hexagonal MnNiGe
functional: DFT-r2SCAN
conventional cell volume: 78.54 Å³
number of atoms in the cell: 6

TaNbC$_{2}$ [R$\bar{3}$m, No. 166]
functional: DFT-PBE
conventional cell volume (hexagonal axes): 135.0 Å³
number of formula units Z: 3
volume per atom: 11.25 Å³